{"compound": "monoclinic W3Co2Al", "space_group": "P2_1/m, monoclinic", "method": "r2SCAN", "cell volume (Z = 8) [Å³]": 660.0, "volume per atom [Å³]": 13.75}
{"compound": "orthorhombic BaSrScAlPo5", "space_group": "Pnma, orthorhombic", "method": "r2SCAN+rVV10", "cell volume V [Å³]": 1278, "number of formula units Z": 4}
{"compound": "cubic LaFeO3 (lanthanum ferrite)", "space_group": "Pm-3m, cubic", "method": "PBE", "conventional cell volume (5 atoms) [Å³]": 57.86}
{"compound": "LuAlF6", "space_group": "Fm-3m", "method": "HSE06", "cell volume V (Z = 4) [Å³]": 489.9}